2H-molybdenum(IV) sulfide [P63/mmc] by HSE06 => calculated band gap 1.44 eV